DFT results

InGaN2 [P4/mmm] by r2SCAN → unit cell volume 44.75 Å³, number of formula units Z 1, volume per atom 11.19 Å³
In2Ga3P4As [Imm2] by PET-OMat-S+D3(BJ) (machine-learned potential) → cell volume V (20 atoms) 455.9 Å³